Simulation summary

MgGaF$_{5}$ (space group P$\bar{1}$) was studied in GGA-PBEsol, where its volume of the unit cell equals 87.49 Å³ and its number of atoms in the cell equals 7. La3Al4O7 (space group C2/m) was studied in r²SCAN, where its volume of the unit cell (28 atoms) equals 363.2 Å³. Within r²SCAN, VFe$_{14}$Ga (space group Cmmm) is found to have a volume of the unit cell (32 atoms) of 381.4 Å³. Within GAM, TiTaMoAl (space group Cmm2) is found to have a volume of the unit cell (8 atoms) of 130.8 Å³ and a volume per atom of 16.35 Å³. Within SCAN, tetragonal sodium thiophosphate (space group P$\bar{4}$2$_{1}$c) is found to have a volume of the unit cell of 335.0 Å³ and a number of formula units Z of 2. TaRuCo$_{2}$ (space group P4/mmm) was studied in GGA-PBE, where its volume of the unit cell (Z = 1) equals 52.07 Å³. CsSe$_{4}$S$_{5}$ (space group P$\bar{1}$) was studied in r2SCAN+rVV10, where its volume of the unit cell (20 atoms) equals 567.0 Å³ and its volume per atom equals 28.35 Å³. Within GGA-PBEsol, NaMnTiF$_{6}$ (space group P312) is found to have a volume of the unit cell of 122.9 Å³, a number of atoms in the cell of 9 and a volume per atom of 13.65 Å³. Within GGA-PBEsol, Li2AlO2F (space group P-3m1) is found to have a volume of the unit cell of 48.10 Å³, a number of formula units Z of 1 and a volume per atom of 8.016 Å³. Within r²SCAN, AlHfVO$_{6}$ (space group P2$_{1}$/c) is found to have a volume of the unit cell (36 atoms) of 369.4 Å³. Within r²SCAN, BaAuZn$_{2}$Ga (space group I4mm) is found to have a volume of the unit cell of 222.3 Å³ and a number of atoms in the cell of 10. Within r²SCAN, FeNi2 (space group P-6m2) is found to have a volume of the unit cell of 65.64 Å³ and a number of atoms in the cell of 6.